Simulation summary

With r²SCAN with HSE06 band edges, we obtain for Va_Be in chalcopyrite BeGeN2 (reservoirs: phases into which the host would decompose) a formation energy E_f of the defect with charge -2 for a Fermi level at the top of the valence band of 9.25 eV. With r²SCAN+rVV10, we obtain for Ni2P2Se3S3 [P1] (at 600 K) a median speed of heat-carrying phonons along the highest-κ direction of 2.9 km/s and a median relaxation time τ of the heat carriers in the direction of maximum thermal conductivity of 10 ps. Calculations on hexagonal molybdenum disulfide (0001) on a Bi2TeO5(100) substrate with r²SCAN+rVV10 with HSE06 band edges yield a valence band offset of the film with respect to the substrate of 0.41 eV and a conduction band offset of the film with respect to the substrate of -1.23 eV. With r2SCAN, we obtain for Al1 Ca3 Ni3 [Cmcm] an average volume per atom of 20.1 Å³ per atom.